Compound & Symmetry & Functional & Remark & Result \\
\hline
Ir$_{2}$YP & I4$_{1}$/amd & PBEsol & - & magnetic moment 0.00 μB per formula unit \\
Co$_{3}$Si$_{2}$ & R$\bar{3}$m & r2SCAN & another spin order may be lower & magnetic moment 1.64 μB per formula unit \\
Ir$_{5}$Fe$_{3}$ & Cmmm & r2SCAN & - & magnetic moment per formula unit 0.00 μB \\
Mn$_{3}$Ge & Fm$\bar{3}$m & PBEsol+SOC & another spin order may be lower & magnetic moment 7.19 μB/formula unit \\
AlGaAsP & R3m & r²SCAN+rVV10 & - & total magnetic moment per formula unit 0.00 μB \\
NbSr$_{3}$O$_{6}$ & P2$_{1}$/c & r2SCAN & - & magnetic moment 1.0 μB/formula unit \\
CrTiCN & P4/mmm & LDA & - & net magnetisation per formula unit 0.00 Bohr magnetons \\
HgCa$_{2}$Se$_{3}$ & C2/c & r²SCAN+rVV10 & - & magnetic moment 0.00 μB per formula unit \\
CaDy2O4 & Fd-3m & r²SCAN+rVV10 & 4f moments left out & magnetic moment 0.00 μB per formula unit \\
n = 2 Ruddlesden–Popper Ti$_{2}$Sr$_{3}$O$_{7}$ & - & r²SCAN+rVV10 & - & total magnetic moment per formula unit 0.00 μB \\
Al$_{5}$Ba$_{3}$ & P6$_{3}$/mmc & r2SCAN & - & total magnetic moment 0.00 μB/formula unit \\
BeK$_{2}$S$_{2}$ & Ibam & r2SCAN & - & total magnetic moment 0.00 μB/formula unit \\